First-principles data

Sn2Cu4Sr (I4/mcm, No. 140), dilute solid solution of indium | r2SCAN (remark: it replaces Sn) | dissolution energy at saturation 0.16 eV | ΔV 0.1 Å³ per solute atom
AlZn5Y6 (Cmmm, No. 65), (0 1 0) face, 7.5 Å film | HSE06 (remark: doubtful: it includes the strain energy of another functional's geometry) | surface energy 1.13 J m⁻²
SnPdMg5 (P4/mmm, No. 123) | r2SCAN | volume-specific absorption cross-section σ_abs/V of a small sphere in H₂O (400–700 nm) 14 μm²/μm³ | volume-specific absorption cross-section σ_abs/V of a small sphere in H₂O (700–1350 nm) 6.8 μm²/μm³
amorphous tantalum-oxygen (28.6 at.% Ta and 71.4 at.% O), N interstitial (N_i) | HSE06 (remark: this method failed its lab check; a learned potential made the glass) | standard deviation of the (+1/0) charge transition level above the VBM across sites 0.40 eV | standard deviation of the (0/-1) charge transition level above the VBM across sites 0.26 eV | standard deviation of the (-2/-3) charge transition level above the VBM across sites 0.25 eV | standard deviation of the (0/-2) charge transition level above the VBM across sites 0.17 eV | standard deviation of the (-1/-3) charge transition level above the VBM across sites 0.17 eV | standard deviation of the (0/-3) charge transition level above the VBM across sites 0.16 eV